DFT results

Within DFT-r2SCAN, the (001) surface of BaCoRhGe2 [I-4m2] (ending in half a plane of Ba over Ge) is found to have a work function of 1.36 eV. Within DFT-r2SCAN, the (0001) surface of Hf5CN4 [R-3m] (ending in half a plane of Hf over N, Hf, N and Hf) is found to have a work function of 4.23 eV. The (010) face of La6PSb5 [C2/m] (film 20.3 angstroms in thickness) was studied in r2SCAN+SOC, where its work function equals 3.73 eV. Within DFT-HSE06, a (100) thin film of Ni2MgSi2 (around 11 Å in thickness, indices relative to the ordered structure's axes) is found to have a work function of 4.63 eV. Within DFT-r2SCAN, the (311) face of Ru2ZrY4N [C2/c] is found to have a work function of 2.84 eV. Within DFT-r2SCAN, the (11-20) face of Al3PtSc3Ge2 [P-62m] (top layer Al, then 2 Sc) is found to have a work function of 3.17 eV. Within DFT-HSE06, the (110) face of ZnRu5Nb4 [P4/mmm] (film 8.9 angstroms in thickness) is found to have a work function of 4.58 eV. The (010) face of AlPdPt2 [Fmmm] (top layer Pd2Al2, then Pt) was studied in DFT-r2SCAN, where its work function equals 4.69 eV. The (10-11) face of Ti2CN [R-3m] (top layer a half-occupied layer of Ti, then N) was studied in DFT-r2SCAN, where its work function equals 2.20 eV. The (101) surface of BaCe2FeS5 [I4/mcm] (ending in 1.5 S (out of 2 S) over Ce) was studied in DFT-r2SCAN, where its work function equals 4.65 eV. Within DFT-PBEsol, the (010) face of double perovskite IrLa2MgO6 (film 5.6 angstroms in thickness) is found to have a work function of 4.36 eV. The (101) surface of Os2Al3 [I4/mmm] (ending in half a plane of Al over Al and Os) was studied in DFT-r2SCAN, where its work function equals 4.42 eV. The (100) face of Ir5CrMg2B2 [P4/mbm] (top layer Mg, then Ir) was studied in DFT-r2SCAN, where its work function equals 4.55 eV. The (110) face of W3Nb2Ta [P4/mmm] (film 9.1 angstroms in thickness) was studied in optB88-vdW, where its work function equals 4.92 eV. Within DFT-r2SCAN, the (100) face of InPd5As [P4/mmm] (top layer Pd2In, then Pd3As) is found to have a work function of 4.26 eV. The (150) face of AlHf3C [Cmcm] was studied in DFT-r2SCAN, where its work function equals 3.61 eV. The (114) face of Al2Pd5U [I4/mmm] was studied in DFT-r2SCAN, where its work function equals 4.22 eV. The (100) surface of CoTaTe2 [P21/c] was studied in r2SCAN+rVV10, where its work function equals 4.59 eV. The (11-20) surface of Ca3Au4 [R-3] (ending in half a plane of Au over Ca) was studied in DFT-r2SCAN, where its work function equals 3.40 eV. Within DFT-r2SCAN, the (10-10) face of Os3Re [P6_3/mmc] is found to have a work function of 4.89 eV. The (0001) face of Sn4Ti6Gd [R-3m] (top layer GdSn2, then 3 Ti) was studied in DFT-r2SCAN, where its work function equals 3.73 eV. Within DFT-PBEsol, the (100) face of Ga4YMg2 [C2/c] (film 8.1 angstroms in thickness) is found to have a work function of 3.93 eV. Within r2SCAN+rVV10, the (001) face of MnVP [P4/nmm] is found to have a work function of 3.55 eV. Within DFT-PBEsol, the (211) surface of Ca5PtSi2 [I4/mcm] is found to have a work function of 2.59 eV.